Simulation summary

Within r2SCAN, Sc6CO3N2 (space group C2/m) is found to have a stiffness coefficient c11 of 391 GPa, a stiffness coefficient c12 of 96.3 GPa, a stiffness coefficient c13 of 96.5 GPa, a stiffness coefficient c22 of 391 GPa, a stiffness coefficient c23 of 97.1 GPa and a stiffness coefficient c33 of 365 GPa. Within r2SCAN, Ca₂RhCu intermetallic (space group #11) is found to have a stiffness coefficient c44 of 28.6 GPa, a stiffness coefficient c55 of 23.1 GPa, a stiffness coefficient c66 of 27.2 GPa, a stiffness coefficient c15 of 3.6 GPa, a stiffness coefficient c25 of -3.3 GPa and a stiffness coefficient c35 of -7.0 GPa. Within r2SCAN, PdZn₃ intermetallic (space group #59) is found to have a stiffness coefficient c11 of 224 GPa, a stiffness coefficient c12 of 88.2 GPa, a stiffness coefficient c13 of 90.3 GPa, a stiffness coefficient c22 of 223 GPa, a stiffness coefficient c23 of 85.7 GPa and a stiffness coefficient c33 of 198 GPa. C₂₀H₁₇NO₈S₂ (space group #1) was studied in r2SCAN+rVV10, where its stiffness coefficient c11 equals 10.5 GPa, its stiffness coefficient c12 equals 9.4 GPa, its stiffness coefficient c13 equals 9.7 GPa, its stiffness coefficient c22 equals 26.2 GPa, its stiffness coefficient c23 equals 3.7 GPa and its stiffness coefficient c33 equals 23.9 GPa. the cesium copper chloride Cs₂CuCl₄ (space group #62) was studied in r2SCAN+rVV10, where its stiffness coefficient c11 equals 30.3 GPa, its stiffness coefficient c12 equals 7.8 GPa, its stiffness coefficient c13 equals 12.7 GPa, its stiffness coefficient c22 equals 29.8 GPa, its stiffness coefficient c23 equals 9.9 GPa and its stiffness coefficient c33 equals 30.5 GPa. Ti3Rh5 (space group Pbam) was studied in r2SCAN, where its stiffness coefficient c11 equals 352 GPa, its stiffness coefficient c12 equals 147 GPa, its stiffness coefficient c13 equals 181 GPa, its stiffness coefficient c22 equals 338 GPa, its stiffness coefficient c23 equals 197 GPa and its stiffness coefficient c33 equals 285 GPa. the barium magnesium silicide BaMgSi (space group #62) was studied in r2SCAN, where its stiffness coefficient c44 equals 39.1 GPa, its stiffness coefficient c55 equals 21.3 GPa and its stiffness coefficient c66 equals 36.6 GPa. Within r2SCAN, CaNiRuGa2 (space group I-4m2) is found to have a stiffness coefficient c11 of 145 GPa, a stiffness coefficient c12 of 61.8 GPa, a stiffness coefficient c13 of 69.8 GPa, a stiffness coefficient c33 of 134 GPa, a stiffness coefficient c44 of 39.4 GPa and a stiffness coefficient c66 of 54.5 GPa. Within r2SCAN+rVV10, C₁₀H₁₁CdNO₈ (space group #2) is found to have a stiffness coefficient c24 of -5.8 GPa, a stiffness coefficient c25 of -1.7 GPa, a stiffness coefficient c26 of 13.9 GPa, a stiffness coefficient c34 of 0.4 GPa, a stiffness coefficient c35 of 5.8 GPa and a stiffness coefficient c36 of 1.3 GPa. Within r2SCAN, HfTi₂Ga intermetallic (space group #63) is found to have a stiffness coefficient c44 of 75.3 GPa, a stiffness coefficient c55 of 94.8 GPa and a stiffness coefficient c66 of 77.6 GPa. CaTiN2 (space group Pna21) was studied in r2SCAN, where its stiffness coefficient c11 equals 168 GPa, its stiffness coefficient c12 equals 130 GPa, its stiffness coefficient c13 equals 82.0 GPa, its stiffness coefficient c22 equals 195 GPa, its stiffness coefficient c23 equals 102 GPa and its stiffness coefficient c33 equals 124 GPa. Heusler Pd₂MnAl was studied in r2SCAN, where its stiffness coefficient c11 equals 172 GPa, its stiffness coefficient c12 equals 146 GPa and its stiffness coefficient c44 equals 84.0 GPa.